Computed values

formula	space group	functional	result	experimental value
KTaMo2O9	Cm	r2SCAN	density 4.86 g/cm³; energy above competing phases 3 meV/atom; cohesive energy 5.94 eV/atom	-
Cs2HfOSe2	Cmcm	r²SCAN+rVV10	density 5.29 g/cm³; cohesive energy 4.71 eV/atom	-
Cu3TiZr2	R-3m, rhombohedral	r2SCAN	density 7.27 g/cm³; energy above competing phases 81 meV/atom; cohesive energy 4.70 eV/atom; states at Fermi level 0.78 per eV per atom	-
CsAuI2	I4/mcm	PBE	density 4.80 g/cm³; energy above competing phases -12 meV/atom; cohesive energy 2.46 eV/atom	-
InBi2O2F5	Cm, monoclinic	r²SCAN+rVV10	density 7.91 g/cm³; energy above competing phases 53 meV/atom; cohesive energy 4.12 eV/atom	-
lithium nitride (Li3N)	Pm-3m, cubic	r²SCAN+rVV10	density 1.01 g/cm³; energy above competing phases 15 meV/atom; cohesive energy 2.86 eV/atom	Li3N (hexagonal, P6/mmm): density = 1.27 g/cm³ (298 K)
Ba2Hf5Be12	R-3m	r2SCAN	density 6.73 g/cm³; energy above competing phases 118 meV/atom; cohesive energy 4.36 eV/atom; states at Fermi level 0.58 per eV per atom	-
CsZr2(PO4)3	R-3c	r²SCAN+rVV10	density 3.74 g/cm³; energy above competing phases -45 meV/atom; cohesive energy 6.20 eV/atom	density = 3.75 g/cm³ (single crystal, X-ray density, X-ray diffraction)
barium fluoride (BaF2)	P4/nmm, tetragonal	PBE	density 5.16 g/cm³; cohesive energy 5.22 eV/atom	BaF2 (Fm-3m): density = 4.89 g/cm³ (undoped), cohesive energy = 5.31 eV per atom (heats of formation)
L12 Pt3Er	-	PBE	density 18.15 g/cm³; energy above competing phases -134 meV/atom; states at Fermi level 0.80 per eV per atom	-
Ag2Na5Cl7	I4/mmm, tetragonal	r²SCAN+rVV10	density 3.22 g/cm³; energy above competing phases 4 meV/atom; cohesive energy 3.24 eV/atom	-
Ba3ClF5	P21/m, monoclinic	PBE	density 4.92 g/cm³; energy above competing phases 29 meV/atom; cohesive energy 5.10 eV/atom	-
Pt3EuNa2P3	P-62m, hexagonal	r²SCAN+rVV10	density 8.15 g/cm³	-
RuCrCa2O6	P21/c, monoclinic	r2SCAN	density 4.98 g/cm³; energy above competing phases -37 meV/atom; cohesive energy 5.53 eV/atom	-
In2SbTe	R-3m, rhombohedral	r2SCAN	density 6.85 g/cm³; cohesive energy 2.65 eV/atom; states at Fermi level 0.243 per eV per atom	-
K2CmF6	Immm, orthorhombic	r2SCAN	density 4.85 g/cm³; energy above competing phases -47 meV/atom; cohesive energy 4.57 eV/atom	-